DFT results

r²SCAN, against HSE06's band edges predicts that an Y(Sn) center in cassiterite (SnO2) has a defect's acceptor level, above the valence-band top of 0.87 eV, a defect's deepest level, from the nearer band edge of 0.87 eV, a peak of the defect's emission of 0.90 eV and a defect's classical barrier to capture of 0.19 eV.
r²SCAN, against HSE06's band edges predicts that an In(Ge) center in trigonal Ge3N4 (P31c, trigonal) has a defect's acceptor level, above the valence-band top of 0.86 eV, a defect's deepest level, from the nearer band edge of 0.86 eV, a peak of the defect's emission of 2.21 eV and a defect's classical barrier to capture of 1.66 eV.
r²SCAN, against HSE06's band edges predicts that an O(i) center in tetragonal Ag2AlBS4 (I-4, tetragonal) has a defect's acceptor level, above the valence-band top of 1.67 eV and a defect's deepest level, from the nearer band edge of 1.56 eV.
a hydrogen-like model (on r²SCAN+rVV10's band mass) predicts that a Li(Ge) center in triclinic Ge4SeS3 (P-1, triclinic) (remark: a hydrogen-like estimate) has a defect's acceptor level, above the valence-band top of 0.04 eV and a defect's deepest level, from the nearer band edge of 0.04 eV.